Computed values

With r²SCAN, we obtain for K3Ag4F12 in Im-3 a reflectance at 450 nm of 66 %, a reflectance at 550 nm of 81 %, a reflectance at 633 nm of 82 % and a reflectance at 650 nm of 82 %. With r2SCAN+rVV10, we obtain for BaAg2SnTeS3 in P1 a mean energy of the filled sulfur 3p states measured from the valence band edge of -3.47 eV. With r2SCAN+SOC, we obtain for holes in IrN2 in P21/c (remark: The undoped crystal's own electrons and holes change the coefficient by 10 μV/K or more up to 10¹⁹ per cm³ at 600 K and up to 10²⁰ at 900 K, and the second set's often at heavier doping and lower temperature too. Those values hang on the gap, and on giving electrons and holes the same relaxation time. r2SCAN usually makes a gap too narrow. HSE06 gives these bands a gap of 1.10 eV) a max. power factor/τ (T = 300 K) of 21 ×10¹⁰ W/(m K² s), a max. power factor/τ (T = 600 K) of 55 ×10¹⁰ W/(m K² s) and a max. power factor/τ (T = 900 K) of 88 ×10¹⁰ W/(m K² s). With HSE12, we obtain for PdCo3GeSi3 in R3 a computed electronic band gap of 0.00 eV. With HSE06, we obtain for a lithium interstitial in Sc2Se3 in C2/m a (+1/0) defect level above the top of the valence band of 1.39 eV and a (+1/0) defect level below the bottom of the conduction band of 0.01 eV. With r2SCAN with HSE06 band edges, we obtain for the crystalline nickel–amorphous alumina interface, with 7 O/nm² at the interface (remark: a learned potential made the glass; doubtful) a hole Schottky barrier of 2.057 eV. With r2SCAN+rVV10, we obtain for the (11-1) surface plane of Ba3Se4I2 in C2/c (outermost layer I, subsurface Se, from the bulk band edges) a surface electron affinity of 2.86 eV. Calculations on Ir5Al3 in Cmmm (in the Pt5Al3 lattice) with MN12-SX yield a computed electronic band gap of 0.00 eV. Calculations on Li4SrLa15Co4O32 in C2 with r2SCAN+U (remark: not an altermagnet) yield a spin polarisation of the current along its most favourable direction of 0.00 %, a maximum altermagnetic spin splitting of 0.00 eV and an avg. altermagnetic splitting ΔE_avg of 0.000 eV. Calculations on CdTiSiO5 in C2/c with HSE06 yield a computed electronic band gap of 4.19 eV. With r²SCAN, we obtain for RbCrP2O5S2 in C2 an opposite-spin valence band edge below the VBM of 0.58 eV and an energy of the other spin channel's band edge above the conduction band minimum of 0.83 eV. With r²SCAN, we obtain for PdAu2Bi2 in C2/m an imaginary part of the dielectric constant due to interband transitions at 0.5 eV of 103, an imaginary part of the dielectric constant due to interband transitions at 0.75 eV of 83, an imaginary part of the dielectric constant due to interband transitions at 1 eV of 55, an imaginary part of the dielectric constant due to interband transitions at 1.25 eV of 46, an imaginary part of the dielectric constant due to interband transitions at 1.5 eV of 37 and an imaginary part of the dielectric constant due to interband transitions at 2 eV of 23. With LDA, we obtain for TaNi3 in P21/m an E_form of -0.41 eV per atom. Calculations on FrICl6 in R-3m with r2SCAN+rVV10 shifted to the HSE06 gap yield a refractive index extrapolated to infinite wavelength of 2.20, an ion-clamped dielectric constant of 4.85, a refractive index n (λ = 589 nm) of 2.45, an optical anisotropy Δn in the long-wavelength limit of 0.058, a birefringence (λ = 589 nm) of 0.073 and an Abbe's number of 4.8. Calculations on LaMnNiGe2 in I-4m2 with r²SCAN yield a reflectance at 450 nm of 47 %, a reflectance at 550 nm of 48 %, a reflectance at 633 nm of 47 % and a reflectance at 650 nm of 47 %. With r²SCAN, we obtain for the (310) surface plane of Zr2Pt in I4/mcm a work function of 3.78 eV. With HSE06, we obtain for C20H10F2N2O2 in P-1 a computed electronic band gap of 3.75 eV. With HSE06, we obtain for TeSe2 in Cmmm a computed electronic band gap of 0.00 eV. With r2SCAN shifted to the HSE06 gap, we obtain for MgSiO3 in Pbcn a photon energy hν at the 1 per micron onset of direct absorption of 7.16 eV, a computed energy difference ΔE (absorption onset minus band gap) of 0.53 eV, a photon energy hν at the 10 per micron onset of direct absorption of 8.20 eV, an α_dir(589 nm) of 0.00 per μm and an ideal solar cell efficiency η (thickness L = 0.5 μm, direct absorption) of 0.0 %. Calculations on Mg on Li's site in Li8Ta2O9 in P-1 (site 2i at 0.29 0.63 0.05, in the growth that favours it most) with r2SCAN with HSE06 band edges (remark: further charges may be stable) yield a formation energy at the VBM for charge state +1 of -3.98 eV and a formation energy at the VBM for charge state 0 of 0.79 eV. With WC, we obtain for CoAg2 in I4/mmm a computed electronic band gap of 0.00 eV. With r2SCANh, we obtain for CdTlN3O6 in R3 a computed widest gap in the density of states around EF of 3.463 eV and a computed gap between the highest occupied and lowest unoccupied levels of 3.463 eV. Calculations on a silicon-on-gallium substitution in Ca2AuGa in Fm-3m (1 of 8 replaced) with r²SCAN yield a DOS near EF (about ±0.4 eV) of 0.545 states/eV per atom. With MS-PBEl, we obtain for Sc5Co4Sb in P4/mmm (spin polarisation off) (remark: doubtful: it includes the strain energy of another functional's geometry) a total energy with respect to the ferromagnetically initialised solution of 78.04 meV per Co atom. With r2SCAN+rVV10, we obtain for Rb2S2 in Immm an electric field gradient (EFG) Vzz at rubidium nuclei of -1.78 ×10²¹ V/m², an electric field gradient asymmetry η at the rubidium nucleus of 0.55, a Rb NQCC (absolute value) of 5.74 MHz, a frequency of the uppermost Rb NQR line of 3.01 MHz, an electric field gradient (EFG) Vzz at sulfur nuclei of 28.1 ×10²¹ V/m² and an electric field gradient asymmetry η at the sulfur nucleus of 0.04. With r²SCAN, we obtain for Y3Mg3Ir2Pt in P-62m a bandwidth of hyperbolic dispersion of 0.00 eV and an avg. Im ε_inter for λ from 800 to 2500 nm of 42. With r²SCAN, we obtain for LiZrSe2 in P-3m1 an in-plane ρ0 × λ (⊥ c) of 12.54 10⁻¹⁶ Ω m² and a product of resistivity and electron mean free path along the c direction of 94.79 10⁻¹⁶ Ω m². With r²SCAN, we obtain for Zr4O5N2 in I4cm (at T = 300 K) a phonon thermal conductivity of 6.7 W/(m·K), a kL (no isotope scattering) of 6.8 W/(m·K), a κph with boundary scattering for 100 nm grains of 4.0 W/(m·K), a lattice thermal diffusivity of 2.6 mm²/s, a ρc_v of 2.60 MJ/(m³ K) and an anharmonic phonon line width in % of frequency (heat-capacity-weighted average) of 2.7. Calculations on MgTi2VO6 in R3 with r2SCAN+U yield a G of 86.7 GPa, a Young's modulus (Y) of 225 GPa, a transverse contraction ratio of 0.30, a ρ of 4.30 g/cm^3, a bulk modulus B of 185 GPa and a universal anisotropy index A^U of 0.06. Calculations on the (001) surface plane of MgMo2O7 in P21/c (outermost layer O, subsurface a half layer of O and Mo, from the bulk band edges) with HSE06 yield a surface IP of 10.03 eV. Calculations on LiZrPtTl in F-43m with r2SCAN shifted to the HSE06 gap yield a refractive index extrapolated to infinite wavelength of 4.16, an ion-clamped dielectric constant of 17.3, a refractive index n (λ = 589 nm) of 6.51, a photon energy hν at the 1 per micron onset of direct absorption of 2.08 eV, a computed energy difference ΔE (absorption onset minus band gap) of 0.80 eV and a photon energy hν at the 10 per micron onset of direct absorption of 2.15 eV. With GGA-PBEsol, we obtain for Mg2TiCd in P4/mmm a bulk modulus B0 of 67 GPa.